| compound | space group | case | functional | remark | result |
|---|---|---|---|---|---|
| Ba2Mg4Ge3Bi | P-4m2, tetragonal | - | r2SCAN meta-GGA | - | unscreened intraband plasma energy 4.31 eV; unscreened plasma energy (minimum over polarisation directions) 0.30 eV; lowest-energy plasmon 11.47 eV; opaque-surface solar absorptance α_sol 50 %; daylight transmittance of a 10 nm film 24 %; width of the hyperbolic region 0.91 eV |
| SrFeGe3 | I4mm | - | r2SCAN meta-GGA | - | NN Fe–Ge separation 2.39 Å; NN Sr–Ge separation 3.26 Å |
| Pd5In2Ga | Pbam, orthorhombic | - | r2SCAN meta-GGA | - | plasma frequency 3.91 eV; √⟨v_F²⟩ 5.00 ×10⁵ m/s; ρλ 17.7 ×10⁻¹⁶ Ω m²; plasma frequency along the direction where it is lowest 3.69 eV; plasma frequency along the direction where it is highest 4.25 eV; ρλ along the most favorable axis 14.5 ×10⁻¹⁶ Ω m² |
| CsB3O5 | P212121, orthorhombic | - | r2SCAN meta-GGA | - | elastic modulus c44 31.9 GPa; elastic modulus c55 23.6 GPa; elastic modulus c66 20.3 GPa |
| cubic VH2 (111)/cuprite Cu2O (111) | - | - | r2SCAN+rVV10 | - | shortest interfacial contact distance 2.02 Å; interface dipole (ID) 0.06 eV |
| CdZnSi2As4 | I-4, tetragonal | - | DFT (PBEsol) | - | mean atomic volume 22.6 Å^3/atom |
| sinoite (Si2N2O) | - | pair made of boron incorporated on the silicon sublattice and boron incorporated on the silicon sublattice | HSE06 hybrid DFT | the host may rearrange around B_Si–B_Si(+1) | pair binding energy (energy released on pairing) for EF at the VBM 1.79 eV |
| NiRh2InC | P4/mmm, tetragonal | - | r2SCAN meta-GGA | - | unscreened intraband plasma energy 3.40 eV; unscreened plasma energy (minimum over polarisation directions) 3.26 eV; lowest-energy plasmon 15.27 eV; opaque-surface solar absorptance α_sol 48 %; daylight transmittance of a 10 nm film 29 %; width of the hyperbolic region 0.00 eV |